DFT results

Formula  Space group  Theory  Result
Ru₃Ir  P6̄m2  DFT (PBEsol)  density ρ 15.24 g/cc; average distance from each atom to its closest neighbor 2.630 Å; unit-cell parameter a 2.700 Å; c 8.550 Å; average nearest-neighbor distance at the 12-coordinate Ir site 2.689 Å
Mn₃Fe₂Ta₂O₁₂  P1  r2SCAN meta-GGA  density ρ 6.50 g/cc; energy relative to competing phases 69 meV per atom; E_coh per atom 5.92 eV/atom
NbSiC₂  P4̄m2  DFT (PBEsol)  density ρ 4.926 g/cc; average distance from each atom to its closest neighbor 1.960 Å; unit-cell parameter a 3.193 Å; c 4.795 Å; average nearest-neighbor distance at the 4-coordinate Nb site 2.077 Å
hexagonal perovskite Ba₅Nb₄O₁₅  -  r2SCAN meta-GGA  density ρ 6.24 g/cc; energy relative to competing phases -42 meV per atom; E_coh per atom 6.48 eV/atom
Cs₂CuAlF₆  R3̄m  r2SCAN meta-GGA  density ρ 4.91 g/cc; E_coh per atom 4.42 eV/atom
SbI₃Br₂Cl₆  P1̄  r2SCAN+rVV10  density ρ 3.70 g/cc; energy relative to competing phases -3 meV per atom; E_coh per atom 2.03 eV/atom
Cl₂·2H₂O  C2  r2SCAN+D4  density ρ 1.59 g/cc; energy relative to competing phases 28 meV per atom
BaMnSb₂  P4/nmm  r2SCAN meta-GGA  density ρ 5.84 g/cc; E_coh per atom 3.41 eV/atom; DOS(EF) 0.09 per eV per atom
Cs2Ge2O3  Pnma  r2SCAN meta-GGA  density ρ 4.61 g/cc; energy relative to competing phases 29 meV per atom; E_coh per atom 4.11 eV/atom
La₂Th₃P₅  I4/mmm  r2SCAN meta-GGA  density ρ 7.17 g/cc; energy relative to competing phases 15 meV per atom; E_coh per atom 6.04 eV/atom; DOS(EF) 0.39 per eV per atom
YBF  P3̄m1  r2SCAN+rVV10  density ρ 4.81 g/cc; energy relative to competing phases 134 meV per atom; E_coh per atom 6.06 eV/atom; DOS(EF) 0.20 per eV per atom
Li₇Ti₂Ag₆  I4/mmm  DFT (PBEsol)  density ρ 5.50 g/cc; DOS(EF) 0.45 per eV per atom